SrAgIn$_2$ in Cmcm by r²SCAN -> product of resistivity and electron mean free path along the least favourable axis 28.6 ×10⁻¹⁶ Ω m²
Hf3FeGa3Ge2 in P-62m by r²SCAN -> product of resistivity and electron mean free path along the least favourable axis 27.7 ×10⁻¹⁶ Ω m²
Y8Si3PTe3 in R-3m by r2SCAN+rVV10 -> product of resistivity and electron mean free path along the least favourable axis 60.8 ×10⁻¹⁶ Ω m²
Ba$_4$Cu$_{11}$Te$_8$S$_2$ in Pm by r²SCAN -> product of resistivity and electron mean free path along the least favourable axis 421 ×10⁻¹⁶ Ω m²